Simulation summary

Formula; Symmetry; Case; Functional; Result
TiNi9Si2; P4/mmm; -; r²SCAN; "unscreened plasma energy of free electrons 2.18 eV; lowest plasmon 18.46 eV; plasmonic quality −ε1/ε2 at 633 nm 0.35; sunlight absorbed by an opaque piece 36 %; daylight through a 10 nm film 16 %; width of hyperbolic range 0.00 eV"
Ba2BN2F; Pnma; B vacancy; r2SCAN with HSE06 band edges; "zero phonon line (hole capture at charge 0) 2.37 eV; relaxation energy (hole capture at charge 0) 0.72 eV; mean phonon energy (hole capture at charge 0) 38 meV; lower bound on the Huang Rhys factor (hole capture at charge 0) 19.1; classical barrier to nonradiative capture (hole capture at charge 0) 0.94 eV; emission peak if radiative (hole capture at charge 0) 1.65 eV"